r2SCAN+rVV10 gives TiNbSi (P-62m, no. 189) a unit cell volume (9 atoms) of 141.7 Å³ and a volume per atom of 15.74 Å³.
r²SCAN gives Ga2In2Pt6B (R-3m, no. 166) a unit cell volume (hexagonal axes, 33 atoms) of 578.2 Å³.
PET-MAD-S 1.6 (machine-learned potential) gives AgScKFrCl6 (F-43m, no. 216) a conventional cell volume of 1127 Å³, a number of atoms in the cell of 40 and a volume per atom of 28.18 Å³.
SevenNet-l3i5 (machine-learned potential) predicts that Al2GaBP4 (Cm, no. 8) has a volume of the conventional unit cell of 288.4 Å³ and a number of formula units Z of 2.
LDA gives AlGa3InY3N8 (Pm, no. 6) a unit cell volume of 220.5 Å³, a number of formula units Z of 1 and a volume per atom of 13.78 Å³.
SevenNet-0 (machine-learned potential) gives Ta2InLuO8 (Cm, no. 8) a conventional cell volume (24 atoms) of 356.4 Å³ and a volume per atom of 14.85 Å³.
PBE gives Zn6SSe3Te2 (P3m1) a unit cell volume (Z = 1) of 298.4 Å³.
SevenNet-0 (machine-learned potential) gives CsLaSTe (R3m) a cell volume (hexagonal axes, Z = 3) of 463.8 Å³.
PBEsol gives RbKHgTe (I-4m2) a conventional cell volume (8 atoms) of 289.0 Å³.
PBE predicts that AgIn (P4/mmm, no. 123) has a unit cell volume (2 atoms) of 42.59 Å³ and a volume per atom of 21.30 Å³.
PBEsol gives AlIn2PSb2 (Imm2, no. 44) a volume of the conventional unit cell (12 atoms) of 351.6 Å³ and a volume per atom of 29.30 Å³.
r²SCAN gives Ca2Ba (Fd-3m, no. 227) a volume of the unit cell (24 atoms) of 1281 Å³ and a volume per atom of 53.36 Å³.
r²SCAN gives In3Ga2As3Sb2 (Imm2) a volume of the unit cell (20 atoms) of 573.0 Å³.
r²SCAN gives AlMg2Ca3 (P4/mmm, no. 123) a cell volume (Z = 1) of 175.3 Å³.
PBE gives AlInN2 (Cm) a unit cell volume (16 atoms) of 210.4 Å³.
rev-vdW-DF2 predicts that In2TeS4 (C2/m, no. 12) has a unit cell volume (14 atoms) of 361.4 Å³ and a volume per atom of 25.81 Å³.
r²SCAN gives InCd2Au3 (P2/c, no. 13) a conventional cell volume of 229.8 Å³ and a number of formula units Z of 2.
r2SCAN+rVV10 gives TlHg2Ca4KC16 (P3m1, no. 156) a volume of the conventional unit cell of 396.2 Å³ and a number of formula units Z of 1.
r²SCAN predicts that Sn3Cd2O8 (C2/m, no. 12) has a unit-cell volume of 353.1 Å³ and a number of formula units Z of 2.
PET-MAD-S 1.6 (machine-learned potential) gives Ni2AsBi (P-6m2, no. 187) a volume of the unit cell (4 atoms) of 66.73 Å³.
rVV10 predicts that niobium germanium carbide MAX phase has a unit cell volume (8 atoms) of 118.2 Å³.
PET-OMAD-S (machine-learned potential) gives Zn2Al (C2/m) (remark: doubtful: it relaxed to a cell whose proportions differ from the given one's by over 8%) a volume of the conventional unit cell (Z = 4) of 178.7 Å³.
PET-MAD-S 1.6+D3(BJ) (machine-learned potential) gives orthorhombic silicon diphosphide (Pbam, no. 55) a cell volume V (24 atoms) of 482.8 Å³.
LDA gives GaInP2 (P3m1, no. 156) a unit cell volume of 266.3 Å³ and a number of atoms in the cell of 12.